In4Au3K [P4/mmm] was studied in r2SCAN, where its C_abs/V of a small sphere in water (400–700 nm) equals 19 μm²/μm³ and its C_abs/V of a small sphere in water (700–1350 nm) equals 3.5 μm²/μm³.
Within r2SCAN, ScY2Ge2 [P4/mbm] is found to have a C_abs/V of a small sphere in water (400–700 nm) of 15 μm²/μm³ and a C_abs/V of a small sphere in water (700–1350 nm) of 5.3 μm²/μm³.
Within r2SCAN, PtMoZr2 [P4/mmm] is found to have a C_abs/V of a small sphere in water (400–700 nm) of 11 μm²/μm³ and a C_abs/V of a small sphere in water (700–1350 nm) of 4.2 μm²/μm³.
GaNi2Mg6 [Immm] was studied in r2SCAN, where its C_abs/V of a small sphere in water (400–700 nm) equals 13 μm²/μm³ and its C_abs/V of a small sphere in water (700–1350 nm) equals 3.9 μm²/μm³.
AuPd3Ti2 [P4mm] was studied in r2SCAN, where its C_abs/V of a small sphere in water (400–700 nm) equals 8.3 μm²/μm³ and its C_abs/V of a small sphere in water (700–1350 nm) equals 4.8 μm²/μm³.
Within r2SCAN, GaLaCaGe [Amm2] is found to have a C_abs/V of a small sphere in water (400–700 nm) of 14 μm²/μm³ and a C_abs/V of a small sphere in water (700–1350 nm) of 5.2 μm²/μm³.
HfFeSr2O6 [P4/mmm] was studied in r2SCAN+U, where its C_abs/V of a small sphere in water (400–700 nm) equals 8.2 μm²/μm³ and its C_abs/V of a small sphere in water (700–1350 nm) equals 8.6 μm²/μm³.
Within r2SCAN, Zn6Zr2Y [P6/mmm] is found to have a C_abs/V of a small sphere in water (400–700 nm) of 20 μm²/μm³ and a C_abs/V of a small sphere in water (700–1350 nm) of 6.6 μm²/μm³.
Within r2SCAN, Zn2Y3Si4 [C2/m] is found to have a C_abs/V of a small sphere in water (400–700 nm) of 15 μm²/μm³ and a C_abs/V of a small sphere in water (700–1350 nm) of 4.4 μm²/μm³.
Within r2SCAN, AlHo2 [Pnma] is found to have a C_abs/V of a small sphere in water (400–700 nm) of 17 μm²/μm³ and a C_abs/V of a small sphere in water (700–1350 nm) of 5.3 μm²/μm³.
Within r2SCAN, Y2CaSe3 [Immm] is found to have a C_abs/V of a small sphere in water (400–700 nm) of 29 μm²/μm³ and a C_abs/V of a small sphere in water (700–1350 nm) of 22 μm²/μm³.
Within r2SCAN, YScAu2Si2 [P3m1] is found to have a C_abs/V of a small sphere in water (400–700 nm) of 13 μm²/μm³ and a C_abs/V of a small sphere in water (700–1350 nm) of 2.1 μm²/μm³.
InHgCl [I4/mmm] was studied in r2SCAN+rVV10, where its C_abs/V of a small sphere in water (400–700 nm) equals 8.2 μm²/μm³ and its C_abs/V of a small sphere in water (700–1350 nm) equals 0.99 μm²/μm³.
Within r2SCAN, IrNi3 [Pmm2] is found to have a C_abs/V of a small sphere in water (400–700 nm) of 11 μm²/μm³ and a C_abs/V of a small sphere in water (700–1350 nm) of 2.9 μm²/μm³.
NbHfBa2N4 [P4mm] was studied in r2SCAN, where its C_abs/V of a small sphere in water (400–700 nm) equals 4.8 μm²/μm³ and its C_abs/V of a small sphere in water (700–1350 nm) equals 14 μm²/μm³.
Within r2SCAN, WPaK2O6 [Fm-3m] is found to have a C_abs/V of a small sphere in water (400–700 nm) of 4.6 μm²/μm³ and a C_abs/V of a small sphere in water (700–1350 nm) of 9.1 μm²/μm³.
Pd3NiCa2Ge4 [P-4m2] was studied in r2SCAN, where its C_abs/V of a small sphere in water (400–700 nm) equals 33 μm²/μm³ and its C_abs/V of a small sphere in water (700–1350 nm) equals 4.0 μm²/μm³.
Within r2SCAN, Ti6RhIr [Cmmm] is found to have a C_abs/V of a small sphere in water (400–700 nm) of 14 μm²/μm³ and a C_abs/V of a small sphere in water (700–1350 nm) of 3.7 μm²/μm³.
Within r2SCAN, Ru2ZrGa [P4/mmm] is found to have a C_abs/V of a small sphere in water (400–700 nm) of 8.0 μm²/μm³ and a C_abs/V of a small sphere in water (700–1350 nm) of 8.0 μm²/μm³.
AlMg6Y [Amm2] was studied in r2SCAN, where its C_abs/V of a small sphere in water (400–700 nm) equals 15 μm²/μm³ and its C_abs/V of a small sphere in water (700–1350 nm) equals 2.8 μm²/μm³.
Within r2SCAN, Ca2MgCu3 [R-3m] is found to have a C_abs/V of a small sphere in water (400–700 nm) of 39 μm²/μm³ and a C_abs/V of a small sphere in water (700–1350 nm) of 2.4 μm²/μm³.
Within r2SCAN, Ga2Ir2Sr2B [C2/m] is found to have a C_abs/V of a small sphere in water (400–700 nm) of 18 μm²/μm³ and a C_abs/V of a small sphere in water (700–1350 nm) of 7.6 μm²/μm³.
Ga2AuIrCa [P4/nmm] was studied in r2SCAN, where its C_abs/V of a small sphere in water (400–700 nm) equals 21 μm²/μm³ and its C_abs/V of a small sphere in water (700–1350 nm) equals 4.4 μm²/μm³.
Within r2SCAN, Pd3Zn [I4/mmm] is found to have a C_abs/V of a small sphere in water (400–700 nm) of 16 μm²/μm³ and a C_abs/V of a small sphere in water (700–1350 nm) of 4.7 μm²/μm³.
Zn4AuCa5 [P4/mmm] was studied in r2SCAN, where its C_abs/V of a small sphere in water (400–700 nm) equals 37 μm²/μm³ and its C_abs/V of a small sphere in water (700–1350 nm) equals 4.6 μm²/μm³.
Within r2SCAN, Ru3NbSc2 [Cmmm] is found to have a C_abs/V of a small sphere in water (400–700 nm) of 9.4 μm²/μm³ and a C_abs/V of a small sphere in water (700–1350 nm) of 4.6 μm²/μm³.
Within r2SCAN, Ru2Sc2Si2C [C2/m] is found to have a C_abs/V of a small sphere in water (400–700 nm) of 13 μm²/μm³ and a C_abs/V of a small sphere in water (700–1350 nm) of 5.5 μm²/μm³.
SnHg2Cs2Br4 [I4/mmm] was studied in r2SCAN+rVV10, where its C_abs/V of a small sphere in water (400–700 nm) equals 13 μm²/μm³ and its C_abs/V of a small sphere in water (700–1350 nm) equals 13 μm²/μm³.
ZrAsP [P4/nmm] was studied in r2SCAN, where its C_abs/V of a small sphere in water (400–700 nm) equals 11 μm²/μm³ and its C_abs/V of a small sphere in water (700–1350 nm) equals 4.9 μm²/μm³.
Within r2SCAN, AgPt4Ba2Ge3 [P-4m2] is found to have a C_abs/V of a small sphere in water (400–700 nm) of 23 μm²/μm³ and a C_abs/V of a small sphere in water (700–1350 nm) of 7.9 μm²/μm³.